First-principles data

Compound	Symmetry	System	Theory	Electronic heat capacity coefficient by DMFT [mJ/(mol K²)]
V₂Cr₂C₃	Cmcm	double counting: fixed, bands: r2scan, kelvin: 600	r2SCAN+DMFT at 600 K with a fixed double counting	19.18